Simulation summary

SnNb4Ti2Te [Pmmm] / r²SCAN+rVV10 / energy of formation: -0.31 eV per atom
bcc Ra(100)/bcc Ta(100) stack / r²SCAN+rVV10 / work of separation: 1.22 J/m² / shortest distance across: 3.17 Å / contact potential: -1.59 eV